First-principles data

formula  symmetry  functional  Frohlich binding (hole) [meV]  Frohlich binding (electron) [meV]
Sn(SeO3)2  P21/c  r2SCAN meta-GGA  330  159